We ran Boltzmann equation in the hybrid HSE06, with Te's mass set to 72.6 on monoclinic NiTeO4 in P21/c (temperature: 300, grain: 20, mass of: Te, mass: 72.6) (remark: without scattering by spins) and found that its average lattice thermal conductivity at 300 K from the Boltzmann transport equation (HSE06, mass of one element changed) is 18.96 W m-1 K-1, its largest principal value of the HSE06 BTE lattice thermal conductivity tensor at 300 K after mass substitution on one element is 25.71 W m-1 K-1, its lowest directional κ_L at 300 K from the HSE06 phonon Boltzmann transport equation with one element's mass modified is 15.32 W m-1 K-1, its κ_ph along the most conductive direction divided by κ_ph along the least conductive at 300 K (Peierls–Boltzmann equation, HSE06, one element's mass artificially changed) is 1.68, its directionally averaged lattice thermal conductivity of the isotopically pure crystal at 300 K from the Boltzmann transport equation using HSE06, with an altered atomic mass for one element is 19.34 W m-1 K-1 and its a-axis lattice thermal conductivity at 300 K (BTE, HSE06, atomic mass of one element modified) is 15.61 W m-1 K-1.